First-principles data

- Heusler Pd2HfGa: PET-MAD (a learned potential that was trained on r2SCAN), at its own relaxed structure and not DFT's cell volume V (16 atoms) 257.9 Å³
- Ca2ScAgS4 in P2/m, #10: MACE-MPA-0 (machine-learned potential) cell volume V (8 atoms) 170.6 Å³, volume per atom 21.32 Å³
- K3SmGa3B12S12I in P6_322, #182: LAK cell volume V 1364 Å³, number of formula units Z 2
- Ti2Pd3NiGe3 in Amm2, #38: PBEsol cell volume V (Z = 2) 267.3 Å³, volume per atom 14.85 Å³
- indium(I) sulfide in P-3m1, #164: PBEsol cell volume V 72.69 Å³, number of atoms in the cell 3, volume per atom 24.23 Å³
- Rb3LiAg2BiSb in Pm, #6: HSE06 cell volume V 293.2 Å³, number of atoms in the cell 8
- In2SeS in P-6m2, #187: r2SCAN+D3(BJ) cell volume V 224.4 Å³, number of formula units Z 2, volume per atom 28.05 Å³
- Ta2Nb9 in C2/m, #12: LDA cell volume V (Z = 2) 378.8 Å³